{"formula": "DyPt2Ga3", "sg": "No. 191", "xc": "r2SCAN", "conventional cell volume [Å³]": 104.1, "number of formula units Z": 1}
{"formula": "HfC (hafnium carbide)", "sg": "No. 186", "xc": "PBE", "conventional cell volume (Z = 4) [Å³]": 120.2}
{"formula": "Li2TlAlS4", "sg": "I-4", "xc": "HSE06", "conventional cell volume (16 atoms) [Å³]": 346.1}
{"formula": "Cu3Ir", "sg": "No. 139", "xc": "r²SCAN+rVV10", "conventional cell volume [Å³]": 97.09, "number of atoms in the cell": 8}
{"formula": "CaSn2Bi2", "sg": "Cmcm", "xc": "PET-MAD-S 1.6 (machine-learned potential)", "remark": "doubtful: it relaxed to a cell whose proportions differ from the given one's by over 8%", "conventional cell volume [Å³]": 593.7, "number of formula units Z": 4}
{"formula": "Al2Tl2OSe3", "sg": "No. 156", "xc": "PBEsol", "conventional cell volume [Å³]": 160.5, "number of formula units Z": 1}
{"formula": "Cd4Hg3SeTe6", "sg": "No. 160", "xc": "PET-MAD-S 1.6 (machine-learned potential)", "conventional cell volume (hexagonal axes, Z = 3) [Å³]": 1446}
{"formula": "SrGe3Si", "sg": "No. 107", "xc": "PET-MAD-S 1.6 (machine-learned potential)", "conventional cell volume [Å³]": 217.3, "number of atoms in the cell": 10}